compound & symmetry & method & result \\
\hline
AlB5As6 & Pm, monoclinic & rev-vdW-DF2 & cell volume V (Z = 1) 184.2 Å³ \\
Ba2Mg3Al & R-3m, rhombohedral & PBEsol & unit cell volume (hexagonal axes, 18 atoms) 543.1 Å³ \\
PdAlSn & F-43m, cubic & LDA & unit cell volume (12 atoms) 229.9 Å³; volume per atom 19.16 Å³ \\
Li4NH & I4_1/a, tetragonal & PBE & unit cell volume 232.3 Å³; number of formula units Z 4 \\
KNa2AsO4 & I-42m, tetragonal & r2SCAN & cell volume V 237.8 Å³; number of atoms in the cell 16 \\
LiCu3 & I4/mmm, tetragonal & AM05 & unit cell volume (8 atoms) 90.50 Å³ \\
ScMg2Zr4 & Cmmm, orthorhombic & r2SCAN & unit cell volume (Z = 2) 333.3 Å³; volume per atom 23.81 Å³ \\
PtNiGe & P4/nmm & HSE06 & volume of the unit cell (Z = 2) 80.62 Å³ \\